At the r2SCANh, of the electrons alone, at long wavelengths level, La3Ga5SnO14 (space group P321) shows a n_max − n_min of 0.015 and a refractive index (RI) of 1.906. At the r2SCANh, of the electrons alone, at long wavelengths level, Sr7W4O19 (space group C2/m) shows a n_max − n_min of 0.075 and a refractive index (RI) of 2.014. At the PBEsol+U, on the structure from r2SCAN+U, of the electrons alone, at long wavelengths level, rhombohedral Ca3Ti5O12 (calcium titanium oxide) (space group R-3c) shows a n_max − n_min of 0.017 and a refractive index (RI) of 2.084. At the r2SCANh, of the electrons alone, at long wavelengths level, monoclinic K4NaNb5O15 (potassium sodium niobium oxide) (space group Pm) shows a n_max − n_min of 0.159 and a refractive index (RI) of 2.139.